Simulation summary

* Sc3Sn (space group I4/mmm): r2SCAN theoretical E$_{g}$^SOC 0.00 eV
* TaIrSi (space group P2$_{1}$/m, No. 11): r2SCAN theoretical E$_{g}$^SOC 0.00 eV
* IrGe2 (space group Fm-3m): r2SCAN theoretical E$_{g}$^SOC 0.00 eV
* LaTiSn (space group P4/nmm, No. 129): r2SCAN theoretical E$_{g}$^SOC 0.00 eV
* BaZr0.762Ti0.238O3 (space group Pm-3m), random alloy: HSE06 theoretical E$_{g}$^SOC 4.25 eV, theoretical minimum direct energy gap 4.54 eV, theoretical band gap bowing parameter 0.37 eV
* TlGaGeTe3 (space group Cmcm): r2SCAN+rVV10 theoretical E$_{g}$^SOC 0.00 eV
* BaSrAuGeSi2 (space group Fmmm): r2SCAN theoretical E$_{g}$^SOC 0.00 eV
* GeTe (space group R-3m, No. 166): r2SCAN+rVV10 theoretical E$_{g}$^SOC 0.00 eV [experimental value: GeTe (R3m): optical gap 0.8 eV (crystalline, approximate absorption edge, probably Burstein-shifted above the true gap)]
* MnAu$_{6}$Al$_{2}$ (space group C2/m, No. 12): r2SCAN theoretical E$_{g}$^SOC 0.00 eV
* FrPdH2 (space group Cmcm): HSE06 theoretical E$_{g}$^SOC 0.00 eV
* HfTiAs2 (space group P-6m2): r2SCAN theoretical E$_{g}$^SOC 0.00 eV
* ZrPtCuIn (space group F-43m, No. 216): r2SCAN theoretical E$_{g}$^SOC 0.00 eV
* Y$_{4}$TeS$_{3}$ (space group P6$_{3}$/mmc, No. 194): HSE06 theoretical E$_{g}$^SOC 0.00 eV
* Sr3Au8 (space group Immm): r2SCAN theoretical E$_{g}$^SOC 0.00 eV
* TlY$_{7}$Sc$_{8}$O$_{16}$(O$_{2}$)$_{8}$ (space group Cm, No. 8): HSE06 theoretical E$_{g}$^SOC 4.19 eV
* Ca2LaSnN (space group P4/mmm): HSE06 theoretical E$_{g}$^SOC 0.00 eV
* Y$_{2}$TeSe (space group P6$_{3}$/mmc, No. 194): HSE06 theoretical E$_{g}$^SOC 0.00 eV
* LaNi$_{4}$Ir (space group Cmmm, No. 65): r2SCAN theoretical E$_{g}$^SOC 0.00 eV
* AgTiSnS4 (space group Imma): r2SCAN theoretical E$_{g}$^SOC 0.00 eV
* SrBi$_{0.5}$Sb$_{1.5}$O$_{6}$ (space group P-31m, No. 162), random mixed crystal: HSE06 theoretical E$_{g}$^SOC 3.68 eV, theoretical minimum direct energy gap 3.87 eV, theoretical band gap bowing parameter 3.43 eV
* Y5InSn2 (space group I4/mcm): r2SCAN theoretical E$_{g}$^SOC 0.00 eV
* Y$_{2}$CuAuGe$_{2}$ (space group P3m1, No. 156): HSE06 theoretical E$_{g}$^SOC 0.00 eV
* Mg$_{3}$Pt$_{12}$Sn (space group P4/mmm, No. 123): r2SCAN theoretical E$_{g}$^SOC 0.00 eV
* Gd2Rh2Pb (space group Cmmm): r2SCAN theoretical E$_{g}$^SOC 0.00 eV
* Ba$_{2}$Pt$_{5}$Si$_{4}$ (space group C2/m, No. 12): r2SCAN theoretical E$_{g}$^SOC 0.00 eV
* IrVTe$_{4}$ (space group Cm, No. 8): r2SCAN+rVV10 theoretical E$_{g}$^SOC 0.00 eV
* SnSiTe$_{3}$ (space group P-31m, No. 162): r2SCAN+rVV10 theoretical E$_{g}$^SOC 0.00 eV
* HfZr$_{2}$Pd$_{4}$As$_{4}$ (space group Pm, No. 6): HSE06 theoretical E$_{g}$^SOC 0.00 eV
* HfZrBiAs (space group P63mc): r2SCAN theoretical E$_{g}$^SOC 0.00 eV
* SrScAu2 (space group Fm-3m): r2SCAN theoretical E$_{g}$^SOC 0.00 eV
* ScNiRhIr (space group Pmmm, No. 47): r2SCAN theoretical E$_{g}$^SOC 0.00 eV
* Ta$_{3}$CrAl$_{2}$C (space group Fd-3m, No. 227): r2SCAN theoretical E$_{g}$^SOC 0.00 eV